With r²SCAN+rVV10, we obtain for BiSb3Te6 (Cm, No. 8) an energy above hull of 0.0 meV/atom, a cohesive energy of 2.76 eV/atom, a density of 6.66 g/cm³ and a formation energy with spin-orbit coupling of -0.141 eV/atom.
Calculations on Nb2PtAu (Cmmm, No. 65) with r2SCAN yield a mean Bader basin volume (Nb) of 13.9 Å³, a mean Bader basin volume (Pt) of 19.8 Å³ and a mean Bader basin volume (Au) of 19.2 Å³.
With PBEsol, we obtain for MgP2O6 (P-31m) a mean electron effective mass of 0.45 electron masses.
With r2SCAN, we obtain for NiPd4Cu (P4/mmm, No. 123) a unscreened plasma energy of free electrons of 6.19 eV, a least unscreened plasma energy over polarisations of 5.58 eV, a lowest plasmon of 7.80 eV, a plasmonic quality −ε1/ε2 at 633 nm of 0.83, a sunlight absorbed by an opaque piece of 27 % and a daylight through a 10 nm film of 25 %.